Simulation summary

AgW gate electrode on HfO2 by r²SCAN with HSE06 band edges (remark: a learned potential made the glass; doubtful) → p-SBH 3.925 eV
crystalline TaC gate electrode on HfSiO4, with 4.5 interfacial O atoms per nm² by r²SCAN with HSE06 band edges (remark: a learned potential made the glass; doubtful) → p-SBH 2.645 eV
4H-SiC channel with a HfO1.22N0.52 dielectric by r²SCAN with hybrid band edges (remark: a learned potential made the glass) → valence-band offset ΔE_v (barrier for holes) 1.06 eV
crystalline W3HfN4 on amorphous Al2O3 with 2 O/nm² between them by r²SCAN with HSE06 band edges (remark: a learned potential made the glass; doubtful) → p-SBH 2.76 eV
crystalline Ti3Ta gate electrode on Al2O3, with 4.5 interfacial O atoms per nm² by r²SCAN with HSE06 band edges (remark: a learned potential made the glass; doubtful) → p-SBH 4.486 eV
crystalline HfMo on amorphous ZrO2 with 4.5 O/nm² between them by r²SCAN with HSE06 band edges (remark: a learned potential made the glass; doubtful) → p-SBH 4.269 eV
BiSn gate electrode on Al2O3 by r²SCAN with HSE06 band edges (remark: a learned potential made the glass; doubtful) → p-SBH 4.204 eV
GaN channel with a Sc0.7Ge0.3O1.65 dielectric by r²SCAN with hybrid band edges (remark: a learned potential made the glass) → valence-band offset ΔE_v (barrier for holes) 1.179 eV
largely disordered AuHf gate electrode on Al2O3, with 7 interfacial O atoms per nm² by r²SCAN with HSE06 band edges (remark: a learned potential made the glass; doubtful) → p-SBH 4.623 eV
crystalline W3Al gate electrode on Al2O3, with 4.5 interfacial O atoms per nm² by r²SCAN with HSE06 band edges (remark: a learned potential made the glass; doubtful) → p-SBH 3.946 eV
GaN channel with a Mg0.6B0.4O1.2 dielectric by r²SCAN with hybrid band edges (remark: a learned potential made the glass) → valence-band offset ΔE_v (barrier for holes) 1.809 eV
PtV gate electrode on ZrO2 by r²SCAN with HSE06 band edges (remark: a learned potential made the glass; doubtful) → p-SBH 3.606 eV
Ge (100) channel with a Tb2O3 dielectric by r²SCAN with hybrid band edges (remark: a learned potential made the glass; this method failed its lab check; 4f levels left out) → valence-band offset ΔE_v (barrier for holes) 2.32 eV, E_c(Tb2O3) − E_v(Ge) 3.04 eV
Al (111)/monolayer BiOI by r²SCAN+rVV10 with HSE06 band edges (remark: this method failed a lab check: a barrier's change between two contacts, against spectra) → p-SBH 2.43 eV
amorphous Ti0.9B0.1O1.95 on 4H-SiC by r²SCAN with hybrid band edges (remark: a learned potential made the glass) → valence-band offset ΔE_v (barrier for holes) 1.858 eV
crystalline HfWC2 gate electrode on ZrO2, with 4.5 interfacial O atoms per nm² by r²SCAN with HSE06 band edges (remark: a learned potential made the glass; doubtful) → p-SBH 4.053 eV